- Sr<sub>4</sub>SbAsO (I4mm, #107), Te<sub>Sb</sub> defect, at the defect's most favorable μ limit: r2SCAN+rVV10 with HSE06 band edges (remark: further charges may be stable) energy of formation for net charge +1 with the electron chemical potential at the VBM -1.21 eV, energy of formation for net charge 0 with the electron chemical potential at the VBM 0.52 eV
- CdZn<sub>3</sub>SiO<sub>6</sub> (R3m, #160): TASK calculated min. direct gap 1.423 eV
- Zr<sub>4</sub>Ru<sub>3</sub>Ir (Pmmm, #47): r2SCAN meta-GGA ρλ figure of merit along the worst transport axis 17.8 ×10⁻¹⁶ Ω m²
- La<sub>2</sub>NiSiI<sub>2</sub> (P3m1, #156): r2SCAN+rVV10 volume per atom 30 A^3/atom
- TlGaBr<sub>3</sub> (P2<sub>1</sub>/c, #14): r2SCAN+rVV10 energy above the convex hull 0.0 meV per atom, cohesive energy per atom 2.90 eV atom⁻¹, crystal density 5.24 g/cm^3, DFT+SOC formation energy -0.900 eV atom⁻¹
- RbAgHg<sub>2</sub>Br<sub>6</sub> (C2/c, #15): r2SCAN+rVV10 energy above the convex hull 78 meV per atom, cohesive energy per atom 2.19 eV atom⁻¹, crystal density 5.18 g/cm^3, DFT+SOC formation energy -0.747 eV atom⁻¹
- SnSi<sub>3</sub> (Imm2, #44), uniaxial [001] strain of -0.8%: GFN1-xTB (tight binding) energy relative to the unstrained structure 0.460 meV per atom, tension-positive uniaxial stress -0.770 GPa
- FeNiPd<sub>4</sub> (Cmmm, #65): r2SCAN meta-GGA (remark: metallic, and in good metals electrons carry most of the heat) bulk/shear modulus ratio 2.63, longitudinal sound velocity 5.08 km/s, S-wave velocity V<sub>S</sub> 2.55 km/s, average sound velocity 2.86 km/s, Debye temperature 355 K, κ<sub>ph</sub>,min 0.98 W/mK
- Cs<sub>3</sub>V<sub>2</sub>Cl<sub>9</sub> (P6<sub>3</sub>/mmc, #194), temp. 300 K: r2SCAN+U+rVV10 frequency below which phonons contribute 50% of κ<sub>L</sub> 24 cm⁻¹, frequency below which phonons contribute 90% of κ<sub>L</sub> 60 cm⁻¹
- MgAlB4 (P6/mmm): r2SCAN meta-GGA bulk modulus B 179 GPa
- CsKNbVN<sub>4</sub> (F-43m, #216), SL with (m, n) = (1, 1): HSE06 hybrid DFT electron band mass 0.34 m₀
- NaTlO<sub>2</sub> (R-3m, #166), temp. 300 K: r2SCAN meta-GGA frequency below which phonons contribute 50% of κ<sub>L</sub> 60 cm⁻¹, frequency below which phonons contribute 90% of κ<sub>L</sub> 182 cm⁻¹
- Sc<sub>2</sub>MgO<sub>4</sub> (R3m, #160): vdW-DF-cx+U hole eff. mass (directional harmonic avg.) 1.023 m₀
- Sr<sub>3</sub>Rh<sub>4</sub>Al<sub>12</sub> (P6<sub>3</sub>/mmc, #194): r2SCAN meta-GGA ρλ figure of merit along the worst transport axis 79.5 ×10⁻¹⁶ Ω m²
- C<sub>5</sub>H<sub>5</sub>O<sub>4</sub>Cl (P-1, #2): r2SCAN+rVV10 number of electrons in occupied 2p states per C atom 2.4, occupied C 2p band centre relative to the VBM -4.98 eV, number of electrons in occupied 1s states per H atom 0.5, occupied H 1s band centre relative to the VBM -5.76 eV, number of electrons in occupied 2p states per O atom 4.7, occupied O 2p band centre relative to the VBM -3.66 eV
- RhCoP (F-43m, #216): SCAN+rVV10 DOS near E<sub>F</sub> (about ±0.2 eV) 0.370 states/eV per atom, ⟨v<sub>F</sub>⟩ 7.151 10⁵ m/s
- P63/mmc Hf(0001) on Pmc21 AlInN2(110) [wurtzite (10-10)], fit 2: r2SCAN+rVV10 shortest interatomic distance across the interface 2.04 Å, interfacial dipole energy 0.700 eV
- YTiHfIr<sub>2</sub> (I-4m2, #119), using the YTiNbIr<sub>2</sub> cell parameters: DFT (PBEsol) DOS near E<sub>F</sub> (about ±0.2 eV) 0.816 states/eV per atom, intraband plasma frequency ω<sub>p</sub> (isotropic average) 3.100 eV, ab-plane unscreened plasma frequency 3.090 eV, unscreened plasma frequency along c 3.120 eV, direction-averaged ρλ 16.15 10⁻¹⁶ Ω m², ρλ perpendicular to the c-axis 16.31 10⁻¹⁶ Ω m²
- Sr<sub>8</sub>Y<sub>3</sub>Cu<sub>8</sub>RhNb<sub>4</sub>O<sub>32</sub> (P1, #1): r2SCAN+U volume per atom 12 A^3/atom
- NbIrSi(100) (Pnma, #62), outermost layer Nb, subsurface Ir: r2SCAN meta-GGA surface energy 3.2 J/m2
- VSe<sub>2</sub>/InSe monolayer contact: r2SCAN+rVV10 with HSE06 band edges (remark: this method failed a lab check: a barrier's change between two contacts, against spectra) Schottky barrier Φ<sub>n</sub> 1.054 eV, Schottky barrier Φ<sub>p</sub> 1.358 eV
- Cd<sub>5</sub>O<sub>4</sub>(OH)<sub>2</sub> (P-3m1, #164): r2SCAN+rVV10 valence-band hole effective mass within the ab plane 1.1 m₀, hole effective mass along c 30 m₀
- SnPTe<sub>3</sub> (P2<sub>1</sub>/m, #11), using the SnAsTe<sub>3</sub> cell parameters: rev-vdW-DF2 DOS near E<sub>F</sub> (about ±0.2 eV) 0.460 states/eV per atom
- C<sub>2</sub>H<sub>8</sub>CuMoN<sub>2</sub>O<sub>4</sub> (P2<sub>1</sub>/c, #14): r2SCAN+rVV10 μ_Cu 0.65 μ_B